Simulation summary

Task: estimate the PBEsol result for NaEuO2 (#166).
Answer: Hubbard-I promotion energy of an f electron into empty conduction states 7.5 eV